Simulation summary

With PBEsol, we obtain for Al2 As1 Ga3 In1 P3 Sb2 (P1) a unit cell volume of 288.9 Å³ and a number of formula units Z of 1. Calculations on Mo2 Ni1 Pt1 (Pmm2) with SevenNet-0 (machine-learned potential) yield a unit cell volume of 58.00 Å³, a number of formula units Z of 1 and a volume per atom of 14.50 Å³. Calculations on Hf2S (P63/mmc) with PET-OMAD-S (machine-learned potential) yield a unit cell volume of 113.3 Å³, a number of atoms in the cell of 6 and a volume per atom of 18.88 Å³. With r2SCAN+U, we obtain for pyroxene SrCoGe2O6 a unit cell volume (40 atoms) of 505.6 Å³ and a volume per atom of 12.64 Å³. Calculations on Cs1 Rb1 S1 Zn1 (F-43m) with PET-OMat-S (machine-learned potential) yield a unit cell volume of 576.4 Å³ and a number of formula units Z of 4. Calculations on Cd5ZnS4TeSe (Pm) with r2SCAN yield a unit cell volume of 316.7 Å³ and a number of atoms in the cell of 12. With r2SCAN, we obtain for Cd2 Pb1 Se4 Zn1 (P1) a unit cell volume (Z = 2) of 431.8 Å³. Calculations on pyrophanite (manganese metatitanate) (R-3) with PBE yield a unit cell volume (hexagonal axes) of 329.4 Å³ and a number of atoms in the cell of 30.